Crystal & Symmetry & Method & Calculated absorption onset relative to the band gap [eV] & Direct-transition absorption onset at α = 10 × 10⁴ cm⁻¹ [eV] & Linear absorption coefficient (direct transitions, 589 nm) [per μm] & Ideal PCE at 0.5 μm absorber thickness (direct transitions only) [%] \\
\hline
Fr$_{2}$AgBi & Cmcm, no. 63 & r²SCAN+rVV10 shifted to the HSE06 gap & 0.64 & 1.89 & 27 & 15.7 \\